Simulation summary

## Cs2KMoF6 (Fm-3m)
DFT-LDA results
cell volume V (40 atoms): 711.1 Å³

## ZnHgAsO$_{4}$ (P$\bar{1}$)
r2SCAN meta-GGA results
cell volume V: 204.1 Å³
number of atoms in the cell: 14
volume per atom: 14.58 Å³

## Ta$_{2}$CaO$_{4}$ (Pmm2)
r2SCAN meta-GGA results
cell volume V (Z = 1): 88.34 Å³

## Sr3Sn2Se7 (P21/c)
r2SCAN+rVV10 results
cell volume V: 1418 Å³
number of formula units Z: 4

## Ga$_{5}$As$_{4}$Sb (Imm2)
GFN1-xTB (tight binding) results
cell volume V: 500.2 Å³
number of formula units Z: 2

## TiPo (P6$_{3}$/mmc)
DFT-LDA results
cell volume V (Z = 2): 89.74 Å³

## Mn$_{2}$AcO$_{6}$ (P$\bar{3}$1m)
r2SCAN meta-GGA results
cell volume V (9 atoms): 113.5 Å³

## Mo$_{2}$W$_{2}$Ta (C2/m)
EAM (force field) results
cell volume V: 161.7 Å³
number of atoms in the cell: 10
volume per atom: 16.17 Å³

## Fe$_{2}$CoO$_{2}$F$_{4}$ (P2$_{1}$/c)
r2SCAN+U results
cell volume V: 202.5 Å³
number of formula units Z: 2

## CuPt-ordered InGaSb2 (R3m)
DFT (PBE) results
cell volume V (hexagonal axes): 399.2 Å³
number of formula units Z: 3

## InAg$_{2}$BS$_{4}$ (I$\bar{4}$)
HSE06 hybrid DFT results
cell volume V (16 atoms): 324.6 Å³

## alpha-quartz SiO2 (P3221)
DFT (PBEsol) results
cell volume V: 115.5 Å³
number of formula units Z: 3

## InLiK$_{2}$As$_{2}$ (Cmce)
r2SCAN meta-GGA results
cell volume V: 1287 Å³
number of formula units Z: 8

## RuTi$_{7}$Al$_{16}$O$_{40}$ (Fmm2)
r2SCAN meta-GGA results
cell volume V: 2606 Å³
number of formula units Z: 4

## AlGaMg (Pnma)
r2SCAN meta-GGA results
cell volume V (Z = 4): 218.5 Å³

## HfO2 (P42/nmc)
DFT (PBE) results
cell volume V: 67.78 Å³
number of formula units Z: 2

## GaSrGeH (P3m1)
r2SCAN meta-GGA results
cell volume V (4 atoms): 77.17 Å³
volume per atom: 19.29 Å³

## SnBi$_{3}$S$_{6}$ (P2$_{1}$/m)
r2SCAN+rVV10 results
cell volume V: 514.8 Å³
number of atoms in the cell: 20
volume per atom: 25.74 Å³

## Hf3C2Te (P63/mmc)
r2SCAN meta-GGA results
cell volume V (Z = 2): 189.1 Å³
volume per atom: 15.76 Å³

## Sb (Fm$\bar{3}$m)
MACE-MPA-0 (machine-learned potential) results
cell volume V: 108.5 Å³
number of atoms in the cell: 4

## NbSr$_{2}$Li$_{3}$N$_{4}$ (C2/c)
r2SCAN meta-GGA results
cell volume V (40 atoms): 567.6 Å³

## Cd$_{2}$AsH (P4/mmm)
PW91 results
cell volume V: 75.76 Å³
number of atoms in the cell: 4

## Sn$_{2}$BeMgAs$_{4}$ (I$\bar{4}$)
r2SCAN meta-GGA results
cell volume V (16 atoms): 397.2 Å³

## ZnSbI (P2$_{1}$/m)
rev-vdW-DF2 results
cell volume V (Z = 2): 205.8 Å³
volume per atom: 34.29 Å³

## Sr$_{5}$Ge$_{3}$F (I4/mcm)
r2SCAN meta-GGA results
cell volume V (Z = 4): 1039 Å³

## LaRu2Sn2 (P4/nmm)
r2SCAN meta-GGA results
cell volume V: 220.7 Å³
number of atoms in the cell: 10
volume per atom: 22.07 Å³

## InKO$_{2}$ (R$\bar{3}$m)
ωB97X results
cell volume V (hexagonal axes, 12 atoms): 202.8 Å³
volume per atom: 16.90 Å³

## Sc$_{4}$LaAs$_{5}$ (I4/m)
r2SCAN meta-GGA results
cell volume V: 450.0 Å³
number of formula units Z: 2

## Cu$_{3}$BiS$_{4}$ (Pmn2$_{1}$)
r2SCAN meta-GGA results
cell volume V: 322.6 Å³
number of atoms in the cell: 16

## SnSiO4 (Cmmm)
HSE06 hybrid DFT results
cell volume V: 117.5 Å³
number of formula units Z: 2
volume per atom: 9.792 Å³

## SnPd$_{4}$Sc$_{3}$ (Im$\bar{3}$m)
r2SCAN meta-GGA results
cell volume V (Z = 2): 284.3 Å³
volume per atom: 17.77 Å³

## TlRhNbLi (F$\bar{4}$3m)
r2SCAN meta-GGA results
cell volume V: 257.0 Å³
number of formula units Z: 4
volume per atom: 16.06 Å³